Computed values

compound; symmetry; case; theory; remark; result; experiment
intermetallic Ag8Ni; #139; -; DFT-r2SCAN; -; "C33 133.3 GPa; C44 54.44 GPa; Poisson's ratio (Hill) 0.365; longitudinal sound velocity vl (polycrystalline) 3.885 km/s; transverse elastic wave velocity in the polycrystal 1.791 km/s; Debye temperature ΘD from the average sound velocity 236.0 K"; -
nickel manganese telluride NiMnTe; #216; -; DFT-r2SCAN; -; "electron occupation of the 3d subshell per nickel atom 9.0; nickel 3d band centre (filled states only, Fermi level at zero) -2.50 eV; electron occupation of the 3d subshell per manganese atom 5.5; manganese 3d band centre (filled states only, Fermi level at zero) -3.59 eV; electron occupation of the 5s subshell per tellurium atom 1.8; tellurium 5s band centre (filled states only, Fermi level at zero) -13.20 eV"; -
ordered Mg0.5Cd0.5CoNiIn; #115; 8 GPa; MS-PBEl; -; "near-Fermi-level density of states (DOS, window half-width ≈ 0.2 eV) 0.474 states/eV per atom; degree of spin polarisation around EF -14.74 %; maximum site-projected spin moment 1.306 μB"; -
iron gold arsenide Fe2Au5As3; #139; -; r²SCAN+rVV10; -; "site magnetic moment (max.) 2.71 μB; magnetisation μ0M 0.00 T; magnitude of the spin polarization at the Fermi level 0.00 %; magnetic energy difference ΔE = E_other − EFM (lowest-energy other order) -174 meV per magnetic atom"; -
cesium dysprosium cadmium selenide CsDyCdSe3; #63; -; PBE+D3; -; E_f -1.37 eV atom⁻¹; -
silver palladium oxide Ag2PdO2; #12; -; DFT-r2SCAN; -; "average Bader charge of Ag 0.51 e; average Bader charge of Pd 0.88 e; average Bader charge of O -0.95 e"; -
chalcopyrite silver gallium disulfide; #122; -; DFT-r2SCAN; -; E_f -0.64 eV atom⁻¹; formation enthalpy -302.8 kJ/mol (298 K, EMF)
cobalt monosilicide (CoSi); #62; -; DFT-r2SCAN; -; net spin moment 0.00 μB per atom; -
strontium iron osmium oxide SrFeOsO6; #149; -; r²SCAN+U; -; "magnetic moment on the iron atom 3.93 μB; magnetic moment on the osmium atom -0.42 μB; magnetic moment on the oxygen atom 0.07 μB"; -
tungsten boride W3B2; #127; -; DFT-r2SCAN; -; "crystallographic density Dx 16.60 g cm⁻³; signed distance to the hull of all other phases (positive above) 33 meV atom⁻¹; E_coh per atom 7.53 eV atom⁻¹; DOS at the Fermi level 0.40 per eV per atom"; -
aluminum silicide Al4Si3; #51; -; DFT-r2SCAN; -; E_f 0.13 eV atom⁻¹; -
potassium niobium oxide K3NbO8; #121; -; DFT-PBEsol; -; volume per atom 14.9 Å^3/atom; -
LaCu2PuO2Te2; #99; -; DFT-r2SCAN; -; effective mass of conduction electrons within the a–b plane 17 m0; -
AgSnSeS; #99; -; r²SCAN+rVV10; -; "R at λ = 450 nm 31 %; R at λ = 550 nm 20 %; R at λ = 633 nm 24 %; R at λ = 650 nm 30 %"; -
intermetallic ZrCuGa(0 1 0) surface; #62; d_slab = 6.2 Å; DFT-r2SCAN; -; specific surface energy 1.96 J/m²; -
Cu2HgGeTeSSe2; P1; -; DFT-PBEsol; -; E_f -0.21 eV atom⁻¹; -
ruthenium bismuth chloride RuBi4Cl2; #87; -; r²SCAN+rVV10; -; volume per atom 29.7 Å^3/atom; -
Cs2IrI2Br4; #139; -; r²SCAN+rVV10; -; "magnetisation μ0M 0.037 T; Fermi-level spin polarization -100 %"; -
sodium barium palladium hydride NaBaPdH3; #194; -; DFT-r2SCAN; -; "E_hull 0.0 meV atom⁻¹; E_coh per atom 2.88 eV atom⁻¹; crystallographic density Dx 4.64 g cm⁻³"; -
silicon dicarbodiimide (Si(CN2)2); #224; B substitutional on Si (BSi); DFT-HSE06; "further charges may be stable; The perfect crystal gains by a distortion that a defect or a carrier set off in another calculation, so it is probably unstable at 0 K, and these numbers are for the undistorted form"; full width at half maximum of the emission band at 300 K for electron capture at charge 0 0.70 eV; -
C12H16B2Mg; #14; -; r²SCAN+rVV10; -; E_f -0.09 eV atom⁻¹; -
palladium platinum silicide PdPt3Si2; #26; -; DFT-r2SCAN; -; N(EF) 0.16 per eV per atom; -
lutetium zinc silicide Lu2ZnSi2; #71; -; BLYP; doubtful: it includes the strain energy of another functional's geometry; E_f -0.42 eV atom⁻¹; -
tantalum chromium gallium carbide TaCr3Ga2C2; #156; -; DFT-r2SCAN; -; "Vzz at the Ta nucleus 9.76 ×10²¹ V/m²; EFG asymmetry parameter η at the Ta site 0.00; Ta NQCC (absolute value) 748 MHz; highest NQR transition frequency for Ta 160 MHz"; -
cesium palladium uranium selenide Cs2Pd3USe6; #69; -; r²SCAN+rVV10; -; conduction-band effective mass 1.40 m0; -
AgGeTeO6; C2/c; at 300 K; DFT-r2SCAN; -; "lattice heat conductivity 10 W/(m·K); lattice contribution to thermal conductivity in the isotopically pure limit 10 W/(m·K); polycrystalline lattice thermal conductivity (100 nm grain size) 6.2 W/(m·K); phononic thermal diffusivity 3.9 mm²/s; constant-volume volumetric heat capacity ρc_v 2.53 MJ/(m³ K); heat-capacity-weighted anharmonic linewidth-to-frequency ratio in percent 1.1"; -
SrPdPt2O6; Cmmm; -; DFT-r2SCAN; -; "highest phonon frequency ω_max 679 1/cm; mean phonon frequency 371 1/cm; Debye temperature from the mean phonon frequency 712 K; largest phonon band gap 26 1/cm; E_ZPE 69.0 meV atom⁻¹; specific isochoric heat capacity cv at T = 298 K 0.274 kJ/(kg K)"; -
FeIn2SbO7; #74; -; r²SCAN+U and HSE06; -; static relative permittivity 26.7; -
Hg2PoTe; #123; -; DFT-HSE06; -; "near-Fermi-level density of states (DOS, window half-width ≈ 0.2 eV) 0.463 states/eV per atom; Fermi-surface average of vF 8.026 10⁵ m/s"; -
intermetallic Nb2Pd9Cu; #123; -; DFT-r2SCAN; -; (ρλ)_max (worst transport axis) 52.8 ×10⁻¹⁶ Ω m²; -
Li2BiSbSe4; #10; -; r²SCAN shifted to the HSE06 gap + spin-orbit coupling; -; "theoretical onset energy in excess of the band gap Eg 0.13 eV; photon energy at which the direct absorption coefficient reaches 10 μm⁻¹ 1.73 eV; direct optical absorption coefficient α at λ = 589 nm 13 per μm; maximum theoretical PV efficiency for a 0.5-micrometer-thick absorber (direct absorption only) 25.8 %"; -
Cu5O4(PO4)2; #14; -; DFT-r2SCAN; -; "average Bader charge of Cu 1.36 e; average Bader charge of P 3.86 e; average Bader charge of O -1.21 e"; -